First-principles data

Formula & Symmetry & System & Functional & Remark & Result \\
\hline
orthorhombic Sc₂Au intermetallic & Pnma & face: (1 0 0), rich: Sc & r²SCAN & - & surface formation energy of the most stable termination of the (100) facet at the upper limit of the scandium chemical potential 1.30 J m⁻²; work function of the energetically preferred (100) termination in the scandium-rich limit 2.82 eV \\
Na₆MgCl₈ Suzuki phase(100) surface & - & - & r²SCAN & - & surface energy 0.21 J m⁻² \\
tetragonal thallium cadmium fluoride (Tl₂CdF₄) & I4/mmm & - & r²SCAN & - & formation energy relative to the convex hull 27 meV per atom; cohesive energy of the solid 3.37 eV atom⁻¹; mass per unit volume 7.48 g/cc; energy of formation including the spin-orbit interaction -2.067 eV atom⁻¹ \\
orthorhombic manganese gallium tungsten oxide (MnGa₂WO₈) & Cmmm & - & r²SCAN+U & - & rms atomic displacement of manganese per Cartesian direction at 0 K 0.035 Å; rms atomic displacement of gallium per Cartesian direction at 0 K 0.038 Å; rms atomic displacement of tungsten per Cartesian direction at 0 K 0.028 Å; rms atomic displacement of oxygen per Cartesian direction at 0 K 0.052 Å \\
CuTiPSe5 & P-1 & interstitial Ti & r²SCAN+rVV10 with HSE06 band edges & further charges may be stable & (+3/+2) level relative to the valence band maximum 0.04 eV; (+3/+2) level's depth below the conduction band minimum 0.90 eV \\
triclinic CsSiS₃ & P1̄ & - & HSE06+BSE & - & binding energy Eb of the lowest-energy direct exciton 0.785 eV; refractive index at λ = 589 nm from the Bethe–Salpeter equation 2.342 \\
orthorhombic NH₄ZrSnF₇ & Pmna & - & r²SCAN & - & E_form -2.40 eV atom⁻¹ \\
orthorhombic HfRh₆In₅ intermetallic & Cmmm & - & r²SCAN & - & absorption cross section per unit volume of a small sphere in water from 400 to 700 nm 15 μm²/μm³; absorption cross section per unit volume of a small sphere in water from 700 to 1350 nm 5.8 μm²/μm³ \\